First-principles data

Task: estimate the HSE06 result for Sn2Ge2SeTe3 (space group Pm).
Answer: computed band gap 0.72 eV